First-principles data

With r2SCAN, we obtain for CaGe$_3$Se$_4$ [No. 6] a B/G of 1.86, a longitudinal elastic wave velocity (v$_l$) of 3.62 km/s, a transverse sound velocity of 2.03 km/s, a mean acoustic wave velocity of 2.26 km/s, a Debye temperature θ$_D$ of 230 K and a κ$_{ph}$,min of 0.50 W/(m K).

Calculations on Ta$_3$Au$_2$ intermetallic [No. 139] with r2SCAN yield a L* value of 77, a CIELAB red-green coordinate a* of 1, a yellowness (b*) of -2 and a CIE 1976 a,b chroma of 2.

Calculations on NiCoFeO4 [Imma] with r2SCAN+U yield a G of 79.9 GPa, an E of 212 GPa, a transverse contraction ratio of 0.32, a theoretical density of 5.73 g/cm3, a bulk modulus of 200 GPa and a universal elastic anisotropy (A$_U$) of 0.30.

Calculations on Pnma YF$_3$(010) on top of I4/mmm Ba$_3$In$_2$O$_6$(001) with r2SCAN+rVV10 yield an ideal work of separation (W$_{sep}$) of 0.435 J m⁻², a minimum distance across the interface d$_{min}$ of 2.72 angstrom and an interface dipole of 0.153 eV.

Calculations on Zr$_3$InN (zirconium indium nitride) [No. 63] with r2SCAN yield a phonon energy at which the cumulative resistivity at 77 K reaches 50% of its total of 16 meV.

Calculations on the inner-shell 4f electrons of W atoms in Ca$_3$WO$_6$ (calcium tungsten oxide) [No. 14] (reference: tungsten, in space group 229) with r2SCAN yield a binding energy below the valence band edge of 33.02 eV, a core-level shift of 1.62 eV, an initial-state contribution to the core-level shift of 0.03 eV and a final-state contribution to the core-level shift of 1.59 eV.

Calculations on CsTbCdSe$_3$ (cesium terbium cadmium selenide) [No. 63] (geometry from r2SCAN plus rVV10 nonlocal correlation) with G₀W₀@PBE (remark: 4f levels left out) yield a computed VBM–CBM gap of 3.40 eV. When CsTbCdSe3 (Cmcm) is measured, the band gap is 2.67 eV (single crystal, (010) face).

With HSE06, we obtain for Ir$_7$Hg intermetallic [No. 225] (remark: doubtful: it includes the strain energy of another functional's geometry) an enthalpy of formation of 0.26 eV per atom.

Calculations on Cs$_2$Ga$_2$As$_2$O [No. 12] (shear strain of +4.5% between the [100] and [010] directions) with HSE06 yield a softest optical mode frequency at q = 0 (negative if unstable) of 45.87 cm⁻¹.

With r2SCAN+rVV10, we obtain for TlY2CuSe4 [Cmcm] a Tl 6s electron count per atom (filled states) of 1.9, an occupied Tl 6s band center relative to the valence band maximum of -4.64 eV, a Tl 6p electron count per atom (filled states) of 0.9, an Y 4d electron count per atom (filled states) of 1.8, a Cu 3d electron count per atom (filled states) of 9.7 and an occupied Cu 3d band center relative to the valence band maximum of -2.05 eV.

Calculations on an olivine-type NaTmGeO$_4$(121) slab with r2SCAN yield a specific surface energy of 1.19 J m⁻².

Calculations on SrPdAl$_3$ intermetallic [No. 107] with r2SCAN yield an elastic constant C$_{11}$ of 130 GPa, an elastic constant C$_{12}$ of 25.6 GPa, an elastic constant C$_{13}$ of 59.3 GPa, an elastic constant C$_{33}$ of 118 GPa, an elastic constant C$_{44}$ of 44.0 GPa and an elastic constant C$_{66}$ of 33.5 GPa.

With r2SCAN, we obtain for Cs$_4$PoO$_5$ [No. 79] a V$_{zz}$(Cs) of -11.9 ×10²¹ V/m², a (V$_{xx}$ − V$_{yy}$)/V$_{zz}$ at the Cs site of 0.83, a magnitude of e²qQ/h at the Cs site of 0.990 MHz, a highest NQR transition frequency for Cs of 0.196 MHz, a V$_{zz}$(Po) of 6.50 ×10²¹ V/m² and a (V$_{xx}$ − V$_{yy}$)/V$_{zz}$ at the Po site of 0.00.

Calculations on Li3Ga [Fm-3m] (-3.6% biaxial strain in the (110) plane) with r2SCAN yield a softest optical mode frequency at q = 0 (negative if unstable) of 208.0 cm⁻¹.

Calculations on P6$_3$/mmc Ti(0001) on top of P$\bar{3}$m1 Ba$_5$Ta$_4$O$_{15}$(0001) with r2SCAN+rVV10 yield a minimum distance across the interface d$_{min}$ of 1.96 angstrom and an interface dipole of 2.88 eV.

With r2SCAN+rVV10, we obtain for Ba4SnSbO [Cmcm] a net spin moment of 0.12 Bohr magnetons per atom.

Calculations on K$_2$PbI$_4$ (potassium lead iodide) [No. 65] with r2SCAN+rVV10 yield a K 3p electron count per atom (filled states) of 6.0, an occupied K 3p band center relative to the valence band maximum of -12.60 eV, a Pb 6s electron count per atom (filled states) of 2.0, an occupied Pb 6s band center relative to the valence band maximum of -6.58 eV, a Pb 6p electron count per atom (filled states) of 1.6 and an I 5p electron count per atom (filled states) of 5.5.

Calculations on NdBe$_{13}$ intermetallic [No. 226] with r2SCAN yield a V$_{zz}$(Nd) of 0.00 ×10²¹ V/m².

With r2SCAN+U shifted to the HSE06 gap, we obtain for CoScF$_5$ (cobalt scandium fluoride) [No. 15] a direct-transition absorption onset at α = 1 × 10⁴ cm⁻¹ of 5.86 eV, a computed absorption onset relative to the band gap of 0.52 eV, a direct-transition absorption onset at α = 10 × 10⁴ cm⁻¹ of 6.73 eV, a coefficient of direct absorption for 589 nm light of 0.00 per μm and an ideal solar cell efficiency η (thickness L = 0.5 μm, direct absorption) of 0.0 %.

Calculations on the tantalum-aluminum pair (Ta$_{Hf}$–Al$_{Hf}$) in baddeleyite-type HfO$_2$ with PBE0 (remark: the host may rearrange around Al_Hf–Ta_Hf(+2); the host may rearrange around Al_Hf(+1)) yield an association energy (positive if bound) for Al$_{Hf}^{+}$ + Ta$_{Hf}^{+}$ → (Al$_{Hf}$–Ta$_{Hf}$)$^{2+}$ of -0.07 eV.

With PBEsol, we obtain for karelianite (V$_2$O$_3$) (+1.6% axial strain in the [0001] direction) (remark: doubtful; without LO-TO splitting) a highest-frequency Γ mode without LO–TO splitting of 623 cm⁻¹.

Calculations on CaZnO2 [Pna21] with r2SCAN yield a highest electromechanical coupling k² in the thickness-shear mode of 80.2 %, a largest thin-film piezoelectric coefficient e$_{31}$,f of 4.18 C/m2 and a maximum harvesting FOM (e$_{31}$,f)²/(ε_0ε_r) of 80.7 GPa.

Calculations on HfZr$_3$Pb$_2$As$_2$ (hafnium zirconium lead arsenide) [No. 156] with HSEsol yield an electronic density of states near the Fermi level (within about 0.2 eV) of 0.624 states/eV per atom.

Calculations on AgInSn [Ima2] with r2SCAN yield an interband part of Im ε(ω) at a photon energy of 3 eV of 10 and an interband part of Im ε(ω) at a photon energy of 5 eV of 2.6.